Calculated properties

MnCrC2O6 in R-3 by DFT (PBE) => cell volume V (hexagonal axes) 306.1 Å³, number of formula units Z 3
ZrNbC2 in R-3m by PET-MAD-S 1.6 (machine-learned potential) => cell volume V (hexagonal axes, Z = 3) 144.5 Å³